Computed values

Q: What does r²SCAN+U give for BaMnFeF₇ in P2₁/c?
A: The field gradient Vzz (Ba) is -6.29 ×10²¹ V/m², the field gradient's asymmetry (Ba) is 0.99, the quadrupole coupling size (Ba) is 35.9 MHz, the highest NQR line (Ba) is 20.7 MHz, the field gradient Vzz (Mn) is -1.29 ×10²¹ V/m² and the field gradient's asymmetry (Mn) is 0.77.